Calculations on LaAgSnTe3 in P21/m with r²SCAN+rVV10 yield an E(VB) − E(VB−1) of 0.35 eV.
With r²SCAN+rVV10, we obtain for C11H17F3N2O2 in P-1 an E(VB) − E(VB−1) of 0.16 eV.